First-principles data

Al2Si2O7 (C2/c); a photodiode's simulation (drift-diffusion, with HSE06's gap and AMSET on r2SCAN's bands); bandwidth-efficiency product 0.00 GHz; QE (λ = 193 nm) 0.00 %